Computed values

Q: What does PBEsol give for a neutral vacancy on the Sb sublattice (next to 1 Al and 3 Ga) in Ga2AlSb3 (Cm) (36-atom cell, chemical potentials of the pure elements) (remark: doubtful)?
A: The defect formation energy is 2.66 eV.

Q: What does PET-OMAD-S (machine-learned potential) give for neutral interstitial H in magnesium oxide (Ibam) (supercell of 48 atoms, under magnesium-rich conditions)?
A: The defect formation energy is 1.66 eV.

Q: What does r²SCAN+rVV10 give for a neutral F vacancy in TlGaF6 (R-3) (32-atom cell, from the pure elements)?
A: The defect formation energy is 3.59 eV.

Q: What does PBEsol give for neutral interstitial O in LaFe2 (Fd-3m) (supercell of 24 atoms, under iron-rich conditions)?
A: The defect formation energy is -2.95 eV.

Task: estimate the HSE06 result for a neutral vacancy on the Rb sublattice in tetragonal rubidium hexaiodotellurate (36-atom cell, chemical potentials of the pure elements) (remark: doubtful: it includes the strain energy of another functional's geometry).
Answer: defect formation energy 4.37 eV

Q: What does PBEsol give for a neutral vacancy on the Al sublattice (9-fold site) in Ir2Cu3Al3 (P3m1) (32-atom cell, chemical potentials of the pure elements)?
A: The defect formation energy is 2.18 eV.

Task: estimate the r²SCAN+SOC result for a neutral vacancy on the Ta sublattice in Ta2MoRh9 (P4/mmm) (48-atom cell, chemical potentials of the pure elements) (remark: doubtful: it includes the strain energy of another functional's geometry).
Answer: defect formation energy 4.04 eV

Q: What does r²SCAN+D3(BJ) give for a neutral Cd vacancy (site 2 of 2) in Cd2HgS3 (P63mc) (36-atom cell, from the pure elements)?
A: The defect formation energy is 4.39 eV.

Task: estimate the r2SCAN result for a neutral Ba vacancy in BaTi4O9 (Pmmn) (Ba-rich).
Answer: defect formation energy 9.57 eV

Task: estimate the HSE06 result for a neutral vacancy on the Ba sublattice in ordered Ba0.5Ca0.5ZnGa (P-3m1) (24-atom cell, chemical potentials of the pure elements) (remark: doubtful: it includes the strain energy of another functional's geometry).
Answer: defect formation energy 2.80 eV

Task: estimate the r2SCAN result for a neutral vacancy on the Al sublattice in Sc4PtCu2Al (R-3m) (Al-rich limit).
Answer: defect formation energy 1.80 eV

Task: estimate the MS1 result for a neutral Ta vacancy in TaRhZn2 (P4mm) (32-atom cell, from the pure elements) (remark: doubtful: it includes the strain energy of another functional's geometry).
Answer: defect formation energy 2.29 eV